Computed values

KPt2 (space group Fd-3m, no. 227)
functional: phonons alone in PBEsol, at 300 K
electron mean free path at 300 K: 12.6 nm

KAlSi (space group P4/nmm, no. 129)
functional: phonons alone in PBEsol, at 300 K
electron mean free path at 300 K: 8.6 nm

TiTa2C2 (space group R-3m)
functional: phonons alone in PBEsol, at 300 K
electron mean free path at 300 K: 16.1 nm

Re2Be (space group P63/mmc)
functional: phonons alone in PBEsol, at 300 K
electron mean free path at 300 K: 7.7 nm

V2TcRu (space group Fm-3m, no. 225)
functional: phonons alone in PBEsol, at 300 K
electron mean free path at 300 K: 2.9 nm

Pd3InH (space group Pm-3m)
functional: phonons alone in PBEsol, at 300 K
electron mean free path at 300 K: 28.4 nm

antiperovskite Sc3InN
functional: phonons alone in PBEsol, at 300 K
electron mean free path at 300 K: 10.8 nm

Nb3Re (space group P4/mmm, no. 123)
functional: phonons alone in PBEsol, at 300 K
electron mean free path at 300 K: 14.2 nm

BaCo2Ga9 (space group P6/mmm, no. 191)
functional: phonons alone in PBEsol, at 300 K
electron mean free path at 300 K: 15.9 nm

HfSiTe (space group P4/nmm, no. 129)
functional: phonons alone in PBEsol, at 300 K
electron mean free path at 300 K: 19.6 nm

AlB2-type NbB2 (space group P6/mmm, no. 191)
functional: phonons alone in PBEsol, at 300 K
electron mean free path at 300 K: 7.7 nm

MnP-type WP
functional: phonons alone in PBEsol, at 300 K
electron mean free path at 300 K: 4.9 nm

BaPtC3 (space group P6/mmm, no. 191)
functional: phonons alone in PBEsol, at 300 K
electron mean free path at 300 K: 32.7 nm